Simulation summary

Crystal, Space group, Theory, m_orb(Gd) for M ∥ a [Bohr magnetons]
GdNaK₂Cl₆, "Fm3̄m, cubic", r2SCAN + spin-orbit coupling, 0.013